hybrid DFT (HSE06) run on Zr2Ti3MoC6 [P4/mmm, tetragonal] finished: unit-cell volume (12 atoms) = 132.1 Å³, volume per atom = 11.01 Å³
DFT (r2SCAN) run on KSr2IrH8 [P-3m1] finished: unit-cell volume = 159.7 Å³, number of atoms in the cell = 12